Simulation summary

Formula & Symmetry & System & Functional & Surface ionisation energy by G0W0 at the most stable face [eV] & Surface electron affinity by G0W0 at the most stable face [eV] \\
\hline
Sr3AlO4F & I4/mcm & (101) surface & band alignment in G0W0 (on r2SCAN's bands) & 6.92 & -0.19 \\